DFT results

At the r²SCAN+rVV10 level, RuAl (110) on MgCO₃ (10−14) (remark: this method failed its lab check) shows a separation work of 0.55 J/m^2, a work of adhesion Wad (at most 2γ_metal) of 0.55 J/m^2 and a contact angle θ of 143 deg.